Computed values

formula, space group, method, "rms displacement at 298 K (Sc, a) [Å]", "rms displacement at 298 K (Sc, b) [Å]", "rms displacement at 298 K (Sc, c) [Å]", "rms displacement at 298 K (Te, a) [Å]", "rms displacement at 298 K (Te, b) [Å]", "rms displacement at 298 K (Te, c) [Å]"
Sc2Te3, C2/m, r2SCAN+rVV10, 0.102, 0.101, 0.109, 0.099, 0.098, 0.101